Simulation summary

Q: What does r2SCAN+rVV10 give for K4Ge(P2S6)2 (C2/c)?
A: The stiffness matrix element C11 is 24.4 GPa, the stiffness matrix element C12 is 8.8 GPa, the stiffness matrix element C13 is 8.7 GPa, the stiffness matrix element C22 is 24.3 GPa, the stiffness matrix element C23 is 12.5 GPa and the stiffness matrix element C33 is 41.4 GPa.

Task: estimate the AM05 result for C15 NbCr2 (Fd-3m).
Answer: lowest Γ-point phonon frequency excluding acoustic modes (imaginary reported as negative) 195.1 cm⁻¹

Task: estimate the HSE06+D3(BJ) result for O(N) (site 2 of 2) in B3N2As (R32) (6.25% O doping).
Answer: theoretical largest energy gap near the Fermi level 1.642 eV and theoretical HOMO-LUMO energy gap ΔE_HL 0.000 eV

Q: What does r2SCAN meta-GGA give for LaNi2Pt (R-3m)?
A: The theoretical band gap in the presence of spin-orbit coupling is 0.00 eV.

Task: estimate the r2SCAN meta-GGA result for LiCuPu2O2Se2 (P-4m2).
Answer: N_v at room temperature 4.6e+20 cm⁻³, E(VB) − E(VB−1) in the spin channel of the valence-band maximum 0.00 eV and energy separation between the spin-up and spin-down valence-band maxima 1.01 eV

Task: estimate the r2SCAN meta-GGA result for CsKNa2Te2 (P4mm).
Answer: theoretical VBM–CBM gap 2.46 eV

Q: What does r2SCAN+rVV10 give for CuIn2AsSe2 (I-4m2)?
A: The ε_2^inter(0.5 eV) is 3.4, the ε_2^inter(0.75 eV) is 3.0, the ε_2^inter(1 eV) is 3.0, the ε_2^inter(1.25 eV) is 3.9, the ε_2^inter(1.5 eV) is 6.0 and the ε_2^inter(2 eV) is 4.4.

Task: estimate the r2SCAN+rVV10 result for Im-3m Mo(100) on Fm-3m LiH(100) (remark: this method failed a lab check: work of separation).
Answer: ideal work of separation (W_sep) 1.65 J/m²

Task: estimate the r2SCAN meta-GGA result for CoRuGaAl (F-43m).
Answer: bulk modulus K 186 GPa

Task: estimate the r2SCAN meta-GGA result for Sb(S) in AgBiSF2 (Cmcm) (1 out of 6).
Answer: a-axis length 3.867 Å, unit-cell edge length b 14.34 Å, c 7.283 Å, average distance from the dopant site to its 2 nearest neighbors 2.608 Å and ΔV/V (per-atom volumes) 2.426 %

Task: estimate the HSE06+D3 result for C-type gadolinium oxide.
Answer: a-axis length 10.707 Å
Experimentally, it has a = 10.797 Å (C-type (cubic Mn2O3 type)).

Q: What does r2SCAN meta-GGA give for orthorhombic europium(III) fluoride?
A: The energy above the convex hull is 0.0 meV per atom, the atomisation energy per atom is 5.20 eV atom⁻¹ and the volumetric mass density is 6.82 g cm⁻³.
As measured, it has a density of 6.793 g/cm³ (orthorhombic YF3 type, X-ray density, X-ray diffraction).

Task: estimate the TASK result for Sr3Al2O6 (I4/mmm).
Answer: TASK-calculated energy separation between the lowest direct gap and the fundamental gap 0.00 eV

Task: estimate the r2SCAN meta-GGA result for BaInIO6 (P312) (at T = 600 K).
Answer: 50% thermal conductivity accumulation frequency 54 cm⁻¹ and 90% thermal conductivity accumulation frequency 158 cm⁻¹

Task: estimate the r2SCAN meta-GGA result for K2YNb5O15 (Cmmm).
Answer: energy separation between the two highest valence bands 0.01 eV

Task: estimate the r2SCAN meta-GGA result for Mn2Fe (Cmcm).
Answer: minimum manganese–iron bond distance d_min 2.57 Å and first-neighbor distance r(Mn–Mn) 2.65 Å

Task: estimate the r2SCAN meta-GGA result for Nb6MoCr (I4/mmm).
Answer: ε_2^inter(3 eV) 20 and ε_2^inter(5 eV) 17

Q: What does r2SCAN meta-GGA give for CsKMo3O10 (P-1)?
A: The bulk modulus K is 22 GPa.

Task: estimate the r2SCAN meta-GGA result for Sc4SbS2 (Cmcm).
Answer: electronic density of states N(E_F) with SO coupling 0.37 per eV per atom

Q: What does r2SCAN+rVV10 give for Sb38Se62 glass (remark: a learned potential made the glass)?
A: The c_v (harmonic, 100 K) is 0.202 kJ/(kg K), the c_v (harmonic, 150 K) is 0.231 kJ/(kg K), the c_v (harmonic, 200 K) is 0.243 kJ/(kg K), the c_v (harmonic, 250 K) is 0.250 kJ/(kg K), the c_v (harmonic, 300 K) is 0.253 kJ/(kg K) and the c_v (harmonic, 400 K) is 0.257 kJ/(kg K).

Q: What does r2SCAN meta-GGA give for K3Dy2TmO6 (C2/m)?
A: The K 3p electron count per atom (filled states) is 6.0, the band center ε_3p − E_VBM of occupied K states is -12.22 eV, the Dy 5d electron count per atom (filled states) is 1.3, the band center ε_5d − E_VBM of occupied Dy states is -1.66 eV, the Tm 5d electron count per atom (filled states) is 1.2 and the band center ε_5d − E_VBM of occupied Tm states is -1.64 eV.

Q: What does r2SCAN meta-GGA give for CaIn (I4/mmm)?
A: The EPC constant λ is 0.33, the relative contribution of the three lowest phonon branches to λ is 24 %, the SC transition temperature (Tc) is 0.00 K, the superconducting critical temperature T_c (anisotropic calculation) is 0.00 K, the Sommerfeld constant γ including the electron-phonon factor (1 + λ) is 2.5 mJ/(K² mol of formula units) and the N_↑(E_F) + N_↓(E_F) is 0.40 per eV per atom.

Q: What does r2SCAN+rVV10 give for Rb5As2Br2 (Cmce)?
A: The first-neighbor distance r(As–As) is 2.41 Å, the minimum rubidium–bromine bond distance d_min is 3.41 Å and the minimum rubidium–arsenic bond distance d_min is 3.49 Å.

Task: estimate the r2SCAN+rVV10 result for CsSnS3 (P-1).
Answer: formation energy from the elements -0.88 eV atom⁻¹

Q: What does r2SCAN meta-GGA give for Co5MnSe8 (F-43m) (at 600 K)?
A: The phonon thermal conductivity is 5.8 W/m·K, the isotopically pure lattice thermal conductivity is 5.9 W/m·K, the phonon thermal conductivity for a grain size of 100 nm is 3.9 W/m·K, the thermal diffusivity α (lattice only) is 2.6 mm²/s, the ρc_v is 2.22 MJ/(m³ K) and the anharmonic phonon linewidth as a percentage of phonon frequency (weighted by heat capacity) is 1.2.

Task: estimate the rMS-RPBEl result for Au2SnSb (R-3m) (under biaxial strain of +1.5% in the (11-20) plane).
Answer: V/N 23.1 A^3/atom

Task: estimate the rVV10 result for As5P3 (P3m1) (under uniaxial strain of +3% in the [11-20] direction).
Answer: lowest Γ-point phonon frequency excluding acoustic modes (imaginary reported as negative) 78.20 cm⁻¹

Task: estimate the r2SCAN with spin–orbit coupling result for Li2PbTiO4 (Pmn21).
Answer: valence-band spin splitting 0.00 meV, valence-band spin-splitting constant 0.05 eV Å and conduction-band spin splitting 24 meV

Q: What does DFT (PBEsol) give for LaTi2MgC (P4/mmm)?
A: The lowest Γ-point phonon frequency excluding acoustic modes (imaginary reported as negative) is 67.61 cm⁻¹.

Task: estimate the r2SCAN meta-GGA result for Y3Ag2In3 (P-62m).
Answer: (ρλ)_max (worst transport axis) 27.0 ×10⁻¹⁶ Ω m²

Q: What does MN15-L give for Cd2HgSeTe2 (Imm2)?
A: The theoretical VBM–CBM gap is 0.44 eV.

Q: What does r2SCAN meta-GGA give for In3Ga4 (I4/mmm)?
A: The spectral width of the hyperbolic regime is 0.00 eV and the mean interband ε″ (800–2500 nm) is 68.